At the hybrid DFT (HSE06) level, the point defect N_S in chalcopyrite CuGaS2 (remark: further charges may be stable) shows an acceptor ionization energy (0/-1) of 0.46 eV and a (0/-1) level's depth below the conduction band minimum of 1.68 eV.